## LaY2Au3 intermetallic (space group P4/mmm)
DFT (r2SCAN) results
elastic stiffness constant C11: 118 GPa
elastic stiffness constant C12: 68.4 GPa
elastic stiffness constant C13: 69.8 GPa
elastic stiffness constant C33: 124 GPa
elastic stiffness constant C44: 25.5 GPa
elastic stiffness constant C66: 33.9 GPa

## zirconium titanium nitride ZrTi2N4 (space group Cmcm)
DFT (r2SCAN) results
net magnetic moment μ: 0.00 μB/atom

## Lu2Ru3Pt (space group R-3m)
SevenNet-0 (machine-learned potential) results
average volume per atom: 17.7 A^3/atom

## yttrium palladium silicide YPd7Si2 (space group I4/mmm), neutral O_{i}, 30-atom simulation cell, with respect to the elemental phases
SevenNet-l3i5 (machine-learned potential) results
formation energy: 0.04 eV

## Mg9Ge5 (space group R-3)
r2SCAN shifted to the HSE06 gap results
calculated energy difference ΔE (absorption onset minus band gap): 0.54 eV
direct absorption edge (α = 10 μm⁻¹): 1.18 eV
direct absorption coefficient at 589 nm: 69 per μm
limiting efficiency of a 0.5-micrometre-thick solar cell based on the direct absorption spectrum: 5.8 %

## PdPt2Sn6 (space group P-3m1)
DFT (r2SCAN) results
real part of the dielectric function at 633 nm: 0.89
imaginary part of the dielectric function at 633 nm: 31

## Sc2Zn2Sn intermetallic (space group P4/mbm), (100) face, 10.2 Å thick film
hybrid DFT (HSE06) results
remark: doubtful: it includes the strain energy of another functional's geometry
specific surface energy: 1.25 J/m2

## a-Ge–Se (40 at.% Ge and 60 at.% Se)
r2SCAN+rVV10 results
remark: a learned potential made the glass
harmonic specific heat at 100 K: 0.222 J g⁻¹ K⁻¹
harmonic specific heat at 150 K: 0.267 J g⁻¹ K⁻¹
harmonic specific heat at 200 K: 0.290 J g⁻¹ K⁻¹
harmonic specific heat at 250 K: 0.302 J g⁻¹ K⁻¹
harmonic specific heat at 300 K: 0.309 J g⁻¹ K⁻¹
harmonic specific heat at 400 K: 0.316 J g⁻¹ K⁻¹

## LaIn5Al intermetallic (space group P4/mmm)
DFT (r2SCAN) results
magnitude of the Al quadrupole coupling constant: 0.781 MHz
max. NQR freq. (Al): 0.234 MHz

## Sr2ScIr4Ge3 (space group P-4m2)
DFT (r2SCAN) results
strontium electric field gradient (Vzz): 2.01 ×10²¹ V/m²
electric field gradient asymmetry η at the strontium nucleus: 0.77
magnitude of the Sr quadrupole coupling constant: 14.9 MHz
max. NQR freq. (Sr): 2.35 MHz
scandium electric field gradient (Vzz): 1.65 ×10²¹ V/m²
electric field gradient asymmetry η at the scandium nucleus: 0.00

## rhombohedral graphite (carbon), +2% [0001] uniaxial strain
TASK results
589 nm reflectivity: 25.68 %
n at 589 nm: 2.414
Im(ñ) at 589 nm: 1.156
n at 193 nm: 0.814
Im(ñ) at 193 nm: 0.883
observed: unstrained C (diamond, Fd-3m): refractive index 2.417 (visible light)

## Na2Si(PO4)2 (space group P-3)
hybrid DFT (HSE06) results
calculated band gap: 6.95 eV

## zinc metasilicate (space group Ibam), Bi_{Si}, 1-in-8 replacement
DD-RSH-CAM results
calculated HOMO-LUMO energy gap ΔEHL: 4.149 eV
net magnetic moment of the simulation cell (spin only): 1 μ_B
largest single-site spin moment (m_max): 0.280 μ_B

## cesium yttrium molybdenum oxide CsYMo2O8 (space group P2/c), (101) face, terminated by O over O and 2 O, from the bulk band edges
DFT (r2SCAN) results
valence band maximum below the vacuum level: 7.81 eV

## Ta4VMo5 intermetallic (space group P4/mmm)
DFT (r2SCAN) results
absorption cross section per unit volume of a small sphere in water from 400 to 700 nm: 12 μm²/μm³
absorption cross section per unit volume of a small sphere in water from 700 to 1350 nm: 4.2 μm²/μm³

## D03 Fe3Ga
DFT (r2SCAN) results
interband part of Im ε(ω) at a photon energy of 3 eV: 13
interband part of Im ε(ω) at a photon energy of 5 eV: 6.0